{"formula": "AgAuSn", "sg": "P4/nmm, #129", "xc": "HSEsol", "unit cell volume (6 atoms) [Å³]": 118.0}
{"formula": "Co₅CuTi₆", "sg": "Immm, #71", "xc": "MACE-MPA-0 (machine-learned potential)", "unit cell volume (Z = 2) [Å³]": 322.0}
{"formula": "SSe₃SiSr₂", "sg": "P2₁, #4", "xc": "r2SCAN", "unit cell volume [Å³]": 380.1, "number of formula units Z": 2}
{"formula": "Zn2SeTe", "sg": "P-4m2", "xc": "PBEsol", "cell volume (4 atoms) [Å³]": 100.5, "volume per atom [Å³]": 25.11}